crystal	space group	theory	remark	result
cesium chromium trichloride	C2/m	DFT-r2SCAN	not the ground state	conventional cell volume (20 atoms) 570.5 Å³
cubic hafnium(IV) nitride	-	DFT-PBEsol	-	conventional cell volume 291.5 Å³; number of formula units Z 4
CSi₃	P-4m2	SCAN	-	conventional cell volume 58.81 Å³; number of formula units Z 1
MgTiTa	P4/nmm	MACE-MPA-0 (machine-learned potential)	-	conventional cell volume 117.4 Å³; number of formula units Z 2
NbNi₁₂Al₃	P4/mmm	DFT-r2SCAN	-	conventional cell volume 179.5 Å³; number of formula units Z 1; volume per atom 11.22 Å³
Ta6BSi2	P-62m	SevenNet-l3i5 (machine-learned potential)	-	conventional cell volume (9 atoms) 141.4 Å³
Rb2YCu3F12	C2	DFT-r2SCAN	-	conventional cell volume 560.5 Å³; number of atoms in the cell 36
SiBr₂Cl	C2/m	r²SCAN+D3(BJ)	-	conventional cell volume (Z = 4) 515.3 Å³; volume per atom 32.21 Å³
Au₃Cu₅Sn₈	Pm	DFT-PBEsol	-	conventional cell volume (Z = 1) 317.8 Å³
Hf₂PtSe₆	P-3m1	r²SCAN+D3(BJ)	-	conventional cell volume (9 atoms) 216.1 Å³
Li3(N2H4)(BH4)3	P21	DFT-r2SCAN	-	conventional cell volume 392.6 Å³; number of atoms in the cell 48
Li₃Cr₂VO₆	C2/m	r²SCAN+U	-	conventional cell volume 211.9 Å³; number of formula units Z 2
TaCo	P4/nmm	DFT-r2SCAN	-	conventional cell volume (4 atoms) 56.42 Å³
W₂AlC	P6₃/mmc	PET-MAD-S 1.6 (machine-learned potential)	-	conventional cell volume (Z = 2) 106.0 Å³
TiCu₅Sb	P4/mmm	DFT-PBEsol	-	conventional cell volume (Z = 1) 102.7 Å³
In₄AlAs₄Sb	R3m	rev-vdW-DF2	-	conventional cell volume (hexagonal axes) 891.4 Å³; number of formula units Z 3; volume per atom 29.71 Å³
Cs₂ThCl₆	Fm-3m	DFT-r2SCAN	-	conventional cell volume (Z = 4) 1270 Å³
Cd₅Hg₃Se₆Te₂	R3m	Stillinger-Weber (force field)	-	conventional cell volume (hexagonal axes) 1408 Å³; number of formula units Z 3
Au2ZnSiSe4	I-4	DFT-PBEsol	-	conventional cell volume (16 atoms) 372.6 Å³; volume per atom 23.29 Å³
SnSi₃	R3m	SevenNet-l3i5 (machine-learned potential)	-	conventional cell volume (hexagonal axes, 12 atoms) 287.4 Å³
C₁₂H₁₁Br₂CuN₃	P2₁	r²SCAN+rVV10	-	conventional cell volume (58 atoms) 633.4 Å³; volume per atom 10.92 Å³
Fr2NaLiTe2	P-4m2	DFT-HSE06	-	conventional cell volume 236.5 Å³; number of formula units Z 1
FeGa	Pm-3m	rev-vdW-DF2	-	conventional cell volume 23.72 Å³; number of atoms in the cell 2
ZrZnGa₂	P4/mmm	PET-OMat-S (machine-learned potential)	-	conventional cell volume (Z = 1) 67.75 Å³